According to r2SCAN, sodium manganese plutonium sulfide (Na₃MnPu₂S₆) in C2/m, No. 12 has a magnetization M of 1.17 μB per atom.
At the r2SCAN level, Sc12Cu5Bi in Immm shows a mean Sc Bader volume of 16.0 Å³, a mean Cu Bader volume of 27.9 Å³ and a mean Bi Bader volume of 43.6 Å³.
At the r2SCAN level, CGeHf₃ in Cmcm, No. 63 shows a formation energy of -0.89 eV/atom.
At the r2SCAN+U level, EuFe₂O₁₂Se₄ in P2/m, No. 10 shows a V/N of 14.1 A^3/atom.